{"compound": "Cd2MgO3", "space_group": "Cc, #9", "method": "DFT-r2SCAN", "n-type DOS effective mass [mₑ]": 0.22, "effective conduction band density of states (300 K) [cm^-3]": 2.5e+18, "energy difference between the first and second conduction bands [eV]": 4.32, "mh* [mₑ]": 2.5, "valence band DOS mass [mₑ]": 3.1, "effective density of states for holes at T = 300 K [cm^-3]": 1.3e+20}
{"compound": "Bi5Y3O12", "space_group": "I-43m, #217", "method": "DFT-r2SCAN", "n-type DOS effective mass [mₑ]": 6.8, "effective conduction band density of states (300 K) [cm^-3]": 4.4e+20, "energy difference between the first and second conduction bands [eV]": 0.06, "mh* [mₑ]": 3.8, "valence band DOS mass [mₑ]": 7.6, "effective density of states for holes at T = 300 K [cm^-3]": 5.2e+20}
{"compound": "Na2H2P2O7", "space_group": "Fddd", "method": "DFT-r2SCAN", "n-type DOS effective mass [mₑ]": 0.54, "effective conduction band density of states (300 K) [cm^-3]": 1e+19, "energy difference between the first and second conduction bands [eV]": 0.63, "mh* [mₑ]": 21, "valence band DOS mass [mₑ]": 14, "effective density of states for holes at T = 300 K [cm^-3]": 1.4e+21}
{"compound": "ScCuTlBr6", "space_group": "C2, #5", "method": "r2SCAN+rVV10", "n-type DOS effective mass [mₑ]": 10, "effective conduction band density of states (300 K) [cm^-3]": 8e+20, "spacing of the two lowest conduction bands in the spin channel of the CBM [eV]": 2.26, "mh* [mₑ]": 1.9, "valence band DOS mass [mₑ]": 2.8, "effective density of states for holes at T = 300 K [cm^-3]": 1.2e+20}
{"compound": "PtPm2BaO5", "space_group": "P4/mbm, #127", "method": "DFT-r2SCAN", "n-type DOS effective mass [mₑ]": 1.2, "effective conduction band density of states (300 K) [cm^-3]": 3.4e+19, "energy difference between the first and second conduction bands [eV]": 0.00, "mh* [mₑ]": 2.4, "valence band DOS mass [mₑ]": 3.2, "effective density of states for holes at T = 300 K [cm^-3]": 1.4e+20}
{"compound": "V5CaO7", "space_group": "P2_1/c, #14", "method": "r2SCAN+U", "n-type DOS effective mass [mₑ]": 11, "effective conduction band density of states (300 K) [cm^-3]": 8.6e+20, "spacing of the two lowest conduction bands in the spin channel of the CBM [eV]": 0.00, "mh* [mₑ]": 4.5, "valence band DOS mass [mₑ]": 12, "effective density of states for holes at T = 300 K [cm^-3]": 1.1e+21}
{"compound": "Cs3KTe2O6", "space_group": "P-3m1, #164", "method": "r2SCAN+rVV10", "n-type DOS effective mass [mₑ]": 2.5, "effective conduction band density of states (300 K) [cm^-3]": 1e+20, "energy difference between the first and second conduction bands [eV]": 0.00, "mh* [mₑ]": 5.8, "valence band DOS mass [mₑ]": 14, "effective density of states for holes at T = 300 K [cm^-3]": 1.3e+21}
{"compound": "CsF2", "space_group": "I4/mmm", "method": "DFT-r2SCAN", "n-type DOS effective mass [mₑ]": 20, "effective conduction band density of states (300 K) [cm^-3]": 2.2e+21, "mh* [mₑ]": 17, "valence band DOS mass [mₑ]": 21, "effective density of states for holes at T = 300 K [cm^-3]": 2.4e+21, "E(VB) − E(VB−1) in the spin channel of the valence-band maximum [eV]": 0.00}
{"compound": "Li5Pt2H9", "space_group": "I4/mcm", "method": "DFT-r2SCAN", "n-type DOS effective mass [mₑ]": 0.43, "effective conduction band density of states (300 K) [cm^-3]": 7e+18, "energy difference between the first and second conduction bands [eV]": 2.90, "mh* [mₑ]": 1.5, "valence band DOS mass [mₑ]": 2.3, "effective density of states for holes at T = 300 K [cm^-3]": 8.7e+19}
{"compound": "Cs3SbBr2F6", "space_group": "C2/m, #12", "method": "DFT-r2SCAN", "n-type DOS effective mass [mₑ]": 1.1, "effective conduction band density of states (300 K) [cm^-3]": 2.9e+19, "energy difference between the first and second conduction bands [eV]": 1.76, "mh* [mₑ]": 6.0, "valence band DOS mass [mₑ]": 5.2, "effective density of states for holes at T = 300 K [cm^-3]": 3e+20}
{"compound": "RbPdS2O8", "space_group": "P-1, #2", "method": "DFT-r2SCAN", "n-type DOS effective mass [mₑ]": 4.9, "effective conduction band density of states (300 K) [cm^-3]": 2.7e+20, "spacing of the two lowest conduction bands in the spin channel of the CBM [eV]": 2.24, "absolute energy difference between the majority- and minority-spin conduction band edges [eV]": 2.18, "mh* [mₑ]": 6.0, "valence band DOS mass [mₑ]": 8.3}
{"compound": "gillespite II (FeBaSi4O10)", "method": "r2SCAN+U", "n-type DOS effective mass [mₑ]": 0.33, "effective conduction band density of states (300 K) [cm^-3]": 4.7e+18, "spacing of the two lowest conduction bands in the spin channel of the CBM [eV]": 1.41, "absolute energy difference between the majority- and minority-spin conduction band edges [eV]": 0.19, "valence band DOS mass [mₑ]": 19, "effective density of states for holes at T = 300 K [cm^-3]": 2e+21}
{"compound": "VBeSi2O6", "space_group": "C2/c, #15", "method": "r2SCAN+U", "n-type DOS effective mass [mₑ]": 0.52, "effective conduction band density of states (300 K) [cm^-3]": 9.4e+18, "spacing of the two lowest conduction bands in the spin channel of the CBM [eV]": 0.58, "valence band DOS mass [mₑ]": 22, "effective density of states for holes at T = 300 K [cm^-3]": 2.5e+21, "E(VB) − E(VB−1) in the spin channel of the valence-band maximum [eV]": 0.05}
{"compound": "C4H4N4O2Zn", "space_group": "P2_1/c, #14", "method": "r2SCAN+rVV10", "n-type DOS effective mass [mₑ]": 9.1, "effective conduction band density of states (300 K) [cm^-3]": 6.9e+20, "energy difference between the first and second conduction bands [eV]": 0.00, "mh* [mₑ]": 3.3, "valence band DOS mass [mₑ]": 3.7, "effective density of states for holes at T = 300 K [cm^-3]": 1.8e+20}
{"compound": "AcLiCs2Cl6", "space_group": "Fm-3m, #225", "method": "r2SCAN+rVV10", "n-type DOS effective mass [mₑ]": 1.2, "effective conduction band density of states (300 K) [cm^-3]": 3.1e+19, "energy difference between the first and second conduction bands [eV]": 0.00, "mh* [mₑ]": 2.5, "valence band DOS mass [mₑ]": 9.7, "effective density of states for holes at T = 300 K [cm^-3]": 7.6e+20}
{"compound": "AcLa2Rb3Se6", "space_group": "C2/m, #12", "method": "r2SCAN+rVV10", "n-type DOS effective mass [mₑ]": 1.4, "effective conduction band density of states (300 K) [cm^-3]": 4.2e+19, "energy difference between the first and second conduction bands [eV]": 0.21, "mh* [mₑ]": 1.3, "valence band DOS mass [mₑ]": 2.3, "effective density of states for holes at T = 300 K [cm^-3]": 8.7e+19}